First-principles data

* TiTaNb2 [F-43m]: PET-OMat-S (machine-learned potential) ΔHf 0.04 eV/atom
* Magnéli phase Ti₆O₁₁: r²SCAN+U ΔHf -3.26 eV/atom [measured: formation enthalpy -5248.1 kJ/mol (298 K)]
* CuPt₂Mg₃ [Cmmm, orthorhombic]: PET-OMat-S (machine-learned potential) ΔHf -0.60 eV/atom
* C₉H₁₂N₂O₂S [P2₁, monoclinic]: r²SCAN+rVV10 ΔHf -0.21 eV/atom